Formula, Symmetry, System, Method, Remark, Result
Mg3Hf2Ru, P4/mmm, -, PBEsol+DMFT, -, largest screened d-shell local moment in the paramagnetic phase 0.084 Bohr magnetons; largest unscreened (instantaneous) d-shell local moment 1.467 Bohr magnetons; mass enhancement m*/m 1.022
NbPSe, P4/nmm, -, PBEsol+DMFT, -, largest screened d-shell local moment in the paramagnetic phase 0.136 Bohr magnetons; largest unscreened (instantaneous) d-shell local moment 1.717 Bohr magnetons; mass enhancement m*/m 1.106
Mn6SSe2Te3, Pm, -, PBEsol+DMFT, not the ground state, largest screened d-shell local moment in the paramagnetic phase 4.819 Bohr magnetons; largest unscreened (instantaneous) d-shell local moment 4.838 Bohr magnetons
GeRuSi2Y, Fmm2, -, PBEsol+DMFT, -, largest screened d-shell local moment in the paramagnetic phase 0.000 Bohr magnetons; largest unscreened (instantaneous) d-shell local moment 1.386 Bohr magnetons; mass enhancement m*/m 1.036
Li2NaNbSe4, I-42m, -, PBEsol+DMFT, -, largest screened d-shell local moment in the paramagnetic phase 0.000 Bohr magnetons; largest unscreened (instantaneous) d-shell local moment 1.663 Bohr magnetons
CoCuPt8, Cmmm, -, PBEsol+DMFT, -, largest screened d-shell local moment in the paramagnetic phase 1.843 Bohr magnetons; largest unscreened (instantaneous) d-shell local moment 2.025 Bohr magnetons
Rh8Co, I4/mmm, at 4 GPa, PBEsol+DMFT, -, largest screened d-shell local moment in the paramagnetic phase 0.671 Bohr magnetons; largest unscreened (instantaneous) d-shell local moment 1.672 Bohr magnetons; mass enhancement m*/m 1.358
MoRh6W, P-6m2, -, PBEsol+DMFT, -, largest screened d-shell local moment in the paramagnetic phase 0.093 Bohr magnetons; largest unscreened (instantaneous) d-shell local moment 1.796 Bohr magnetons; mass enhancement m*/m 1.157
Co4CuMnSn2, P4/mmm, +1.5% biaxial strain in the (001) plane, PBEsol+DMFT, -, largest screened d-shell local moment in the paramagnetic phase 3.383 Bohr magnetons; largest unscreened (instantaneous) d-shell local moment 3.566 Bohr magnetons
AlIrNiY2, Imm2, -, PBEsol+DMFT, -, largest screened d-shell local moment in the paramagnetic phase 0.034 Bohr magnetons; largest unscreened (instantaneous) d-shell local moment 1.007 Bohr magnetons; mass enhancement m*/m 1.054
Pt4Rh, -, "(110) film, about 9 Å thick ({210} on the underlying cubic axes)", PBEsol+DMFT, -, largest screened d-shell local moment in the paramagnetic phase 0.250 Bohr magnetons; largest unscreened (instantaneous) d-shell local moment 1.306 Bohr magnetons; mass enhancement m*/m 1.088
Lu2Ni2Al, Immm, -, PBEsol+DMFT, -, largest screened d-shell local moment in the paramagnetic phase 0.047 Bohr magnetons; largest unscreened (instantaneous) d-shell local moment 1.006 Bohr magnetons; mass enhancement m*/m 1.130
Au2CoSc3, P4/mmm, -, PBEsol+DMFT, -, largest screened d-shell local moment in the paramagnetic phase 0.338 Bohr magnetons; largest unscreened (instantaneous) d-shell local moment 1.458 Bohr magnetons; mass enhancement m*/m 1.194
MoO8Ti2Zr, P422, -, PBEsol+DMFT, -, largest screened d-shell local moment in the paramagnetic phase 1.801 Bohr magnetons; largest unscreened (instantaneous) d-shell local moment 2.155 Bohr magnetons
F2Fe2OSe2Sr2, I4/mmm, at 4 GPa, PBEsol+DMFT, -, largest screened d-shell local moment in the paramagnetic phase 3.791 Bohr magnetons; largest unscreened (instantaneous) d-shell local moment 3.821 Bohr magnetons
CsNbS2, P-6m2, -, PBEsol+DMFT, -, largest screened d-shell local moment in the paramagnetic phase 0.085 Bohr magnetons; largest unscreened (instantaneous) d-shell local moment 1.670 Bohr magnetons
Co4FeHf, F-43m, -, PBEsol+DMFT, -, largest screened d-shell local moment in the paramagnetic phase 2.587 Bohr magnetons; largest unscreened (instantaneous) d-shell local moment 2.786 Bohr magnetons
MnPd5, P4/mmm, -, PBEsol+DMFT, not the ground state, largest screened d-shell local moment in the paramagnetic phase 4.050 Bohr magnetons; largest unscreened (instantaneous) d-shell local moment 4.136 Bohr magnetons
Ga2STi6, Fm-3m, -, PBEsol+DMFT, -, largest screened d-shell local moment in the paramagnetic phase 0.118 Bohr magnetons; largest unscreened (instantaneous) d-shell local moment 1.652 Bohr magnetons
YCr2Si2, I4/mmm, +1% biaxial strain in the (001) plane, PBEsol+DMFT, -, largest screened d-shell local moment in the paramagnetic phase 1.532 Bohr magnetons; largest unscreened (instantaneous) d-shell local moment 2.495 Bohr magnetons; mass enhancement m*/m 2.979
AlCuF6Rb, P312, -, PBEsol+DMFT, -, largest screened d-shell local moment in the paramagnetic phase 0.961 Bohr magnetons; largest unscreened (instantaneous) d-shell local moment 0.980 Bohr magnetons
BaMnO6W, P312, "+2% uniaxial strain along [11-20], other dimensions held", PBEsol+DMFT, -, largest screened d-shell local moment in the paramagnetic phase 2.962 Bohr magnetons; largest unscreened (instantaneous) d-shell local moment 3.165 Bohr magnetons
1T-NbS2, P-3m1, -1.5% uniaxial strain along [0001], PBEsol+DMFT, -, largest screened d-shell local moment in the paramagnetic phase 0.148 Bohr magnetons; largest unscreened (instantaneous) d-shell local moment 1.675 Bohr magnetons; mass enhancement m*/m 1.115
CoFe5Ni4, Cmmm, -, PBEsol+DMFT, -, largest screened d-shell local moment in the paramagnetic phase 2.057 Bohr magnetons; largest unscreened (instantaneous) d-shell local moment 2.485 Bohr magnetons